DFT results

| formula | theory | remark | refractive index at 633 nm |
|---|---|---|---|
| non-crystalline Si–N–O (77 at.% Si, 17 at.% N and 6 at.% O, mass density 2.220 g cm⁻³) | r2SCAN with HSE06's shift | a learned potential made the glass; this method failed a lab check: refractive index | 3.577 |